Crystal & Symmetry & Functional & Remark & Result \\
\hline
plumbous bromide & #60 & HSEsol & - & volume of the conventional unit cell (12 atoms) 436.8 Å³ \\
Sr4Sb2O & #107 & r2SCAN & - & volume of the conventional unit cell (14 atoms) 431.6 Å³; volume per atom 30.83 Å³ \\
TlRbGeCl5Br & #44 & HSE06 & - & volume of the conventional unit cell (Z = 2) 527.1 Å³; volume per atom 29.28 Å³ \\
Al2FeVMn4 & #123 & PET-OMat-S (machine-learned potential) & - & volume of the conventional unit cell (8 atoms) 97.84 Å³ \\
BiFeSrBaSe6 & #216 & MACE-MPA-0 (machine-learned potential) & - & volume of the conventional unit cell 1155 Å³; number of formula units Z 4 \\
ZrSiC2 & #156 & PBEsol & - & volume of the conventional unit cell (Z = 1) 52.58 Å³ \\
CdPb2S3 & #71 & PET-OMat-S (machine-learned potential) & - & volume of the conventional unit cell (Z = 2) 300.1 Å³ \\
Nb5AuBeSi & Fmmm & r2SCAN & - & volume of the conventional unit cell (64 atoms) 1037 Å³ \\
NbScCa4Se8 & #12 & PBE & - & volume of the conventional unit cell (28 atoms) 766.5 Å³; volume per atom 27.38 Å³ \\
CaNiBN & P4/nmm & LDA & - & volume of the conventional unit cell 88.82 Å³; number of atoms in the cell 8; volume per atom 11.10 Å³ \\
TiWO4 & #65 & MACE-MPA-0 (machine-learned potential) & doubtful: it relaxed to a cell whose proportions differ from the given one's by over 8% & volume of the conventional unit cell (12 atoms) 138.7 Å³ \\
B1 sodium fluoride & - & PBEsol & - & volume of the conventional unit cell 100.2 Å³; number of formula units Z 4; volume per atom 12.53 Å³ \\
Mg2GeSiN4 & #7 & PBE & - & volume of the conventional unit cell 182.9 Å³; number of atoms in the cell 16 \\
GeSiCSn & #156 & PET-OMAD-S (machine-learned potential) & - & volume of the conventional unit cell (Z = 1) 73.25 Å³; volume per atom 18.31 Å³ \\
Pb3Cd2S2Te3 & #160 & PBEsol & - & volume of the conventional unit cell (hexagonal axes, Z = 3) 1062 Å³ \\
NiSc & #221 & PET-OMat (a learned potential that was trained on PBE), at its own relaxed structure and not DFT's & - & volume of the conventional unit cell 31.68 Å³; number of atoms in the cell 2 \\
Mg2Pd4YCa & #187 & PBEsol & - & volume of the conventional unit cell (Z = 1) 154.7 Å³; volume per atom 19.34 Å³ \\
Ag2Ca3Ba2 & #12 & r2SCAN & - & volume of the conventional unit cell (Z = 2) 543.9 Å³ \\
YCo2Si2 & I4/mmm & r2SCAN & - & volume of the conventional unit cell 144.3 Å³; number of atoms in the cell 10 \\
CoNbSi & #216 & r2SCAN & - & volume of the conventional unit cell 175.2 Å³; number of atoms in the cell 12; volume per atom 14.60 Å³ \\
Sn2Cu2AuAg3 & #38 & SevenNet-0 (machine-learned potential) & - & volume of the conventional unit cell (16 atoms) 286.5 Å³; volume per atom 17.91 Å³ \\
L12 Cu3Pt & - & r2SCAN+D4 & - & volume of the conventional unit cell (Z = 1) 49.44 Å³ \\
La4AgAlSn2 & C2/m & revPBE & - & volume of the conventional unit cell (16 atoms) 471.2 Å³; volume per atom 29.45 Å³ \\
SnMn2S4 & #65 & LDA & - & volume of the conventional unit cell (Z = 2) 253.3 Å³ \\